First-principles data

Crystal & Case & Functional & Remark & Result \\
\hline
VPd$_{3}$ deposited on O-terminated diamond(110) & - & r2SCAN with HSE06 band edges & this method failed its lab check & barrier height Φ$_{Bn}$ 3.39 eV; barrier height Φ$_{Bp}$ 1.91 eV \\
ScPd$_{3}$ deposited on InAlP$_{2}$(001) & - & r2SCAN with HSE06 band edges & this method failed its lab check & barrier height Φ$_{Bn}$ 0.72 eV; barrier height Φ$_{Bp}$ 1.51 eV \\
Fe(110) (Im$\bar{3}$m) deposited on YVO$_{4}$(100) (I4$_{1}$/amd) & - & r2SCAN+rVV10 with HSE06 band edges & this method failed a lab check: a barrier's change between two metals on one substrate & barrier height Φ$_{Bn}$ 0.632 eV; barrier height Φ$_{Bp}$ 3.82 eV \\
film of amorphous Al$_{0.9}$Hf$_{0.1}$O$_{1.55}$ on single-layer MoS$_{2}$ & - & r2SCAN with hybrid band edges & a learned potential made the glass; this method failed its lab check & conduction band discontinuity (Al$_{0.9}$Hf$_{0.1}$O$_{1.55}$ relative to MoS$_{2}$) 2.239 eV; valence band discontinuity (hole barrier) 2.779 eV \\
Co(0001)/spinel-structured ZnAl$_{2}$O$_{4}$(001) & - & r2SCAN+rVV10 with HSE06 band edges & - & barrier height Φ$_{Bn}$ 2.56 eV \\
Pt(111) on Sr-ended SrZrO3(010) (orthorhombic perovskite structure) & - & r2SCAN+rVV10 with HSE06 band edges & - & barrier height Φ$_{Bn}$ 2.64 eV \\
Fe(110) (Im$\bar{3}$m) deposited on CdS(110) (F$\bar{4}$3m) & - & r2SCAN+rVV10 with HSE06 band edges & this method failed a lab check: a barrier's change between two metals on one substrate & barrier height Φ$_{Bn}$ -0.22 eV; barrier height Φ$_{Bp}$ 2.33 eV \\
NiAl(110) on GeO2(110) (rutile structure) & - & r2SCAN+rVV10 with HSE06 band edges & - & barrier height Φ$_{Bn}$ 0.67 eV \\
interfacial germanium impurity on silicon lattice sites, TiSi(111) on Si(001) & at a coverage of 1.12 × 10¹⁴ atoms cm⁻² & DFT-HSE06 & an idealized interface; the same calculation in r2SCAN failed its lab check & Schottky barrier height for electrons 0.50 eV; p-type Schottky barrier height 0.65 eV \\
Zn(0001)/ZrO$_{2}$(001) (tetragonal zirconia type) & - & r2SCAN+rVV10 with HSE06 band edges & - & barrier height Φ$_{Bn}$ 0.86 eV \\
Cmcm TiSi2(010) on P63mc GaN(10-10) & - & r2SCAN+rVV10 with HSE06 band edges & this method failed a lab check: a barrier's change between two metals on one substrate & barrier height Φ$_{Bn}$ 1.18 eV; barrier height Φ$_{Bp}$ 2.02 eV \\
Be(10$\bar{1}$1) (P6$_{3}$/mmc) deposited on Ca$_{4}$As$_{2}$O(101) (I4/mmm), coincidence cell 3 & - & r2SCAN+rVV10 with HSE06 band edges & this method failed a lab check: a barrier's change between two metals on one substrate & barrier height Φ$_{Bn}$ 0.623 eV; barrier height Φ$_{Bp}$ 1.24 eV \\